First-principles data

formula, space group, method, remark, result
"KNbO₃/La₀.₅Bi₀.₅Al₀.₂₅Sc₀.₇₅O₃ heterojunction, pseudomorphic on SrZr₀.₂₅Hf₀.₇₅O₃(001)", -, a dielectric-dependent hybrid + SOC, this method failed a lab check: barrier for electrons, electron barrier from the first layer into the second 1.815 eV
RbPaPuO6, Imma, HSE06, -, calculated least direct gap 2.31 eV
Na2Zn(OH)4, P21/c, r2SCAN, -, rms displacement along one axis at 298 K (Na) 0.129 Å; rms displacement along one axis at 298 K (Zn) 0.114 Å; rms displacement along one axis at 298 K (O) 0.128 Å; rms displacement along one axis at 298 K (H) 0.181 Å
C₆H₈N₂O₂S, #2, r²SCAN+rVV10, -, mean electron mass 3.30 electron masses
Ta₂N(101̄0) [P3̄1m]/Na₂PtO₂(011) [Immm] junction, -, r²SCAN+rVV10, -, shortest distance across 2.05 Å; interface dipole 3.51 eV
V₃Sn, #63, r2SCAN, -, field gradient Vzz (Sn) -2.50 ×10²¹ V/m²; field gradient's asymmetry (Sn) 0.51
Ag₃SnSb, #11, PBEsol, -, calculated band gap 0.00 eV
Y₂AlTe, #63, r2SCAN, -, bulk modulus 65 GPa